DFT results

Ba3SbI3 (Pmmm, #47) was studied in r²SCAN+rVV10, where its volume per atom equals 48.6 A^3/atom. Cs2PbNiF6 (Fm-3m, #225) was studied in r²SCAN+U, where its volume per atom equals 17.9 A^3/atom.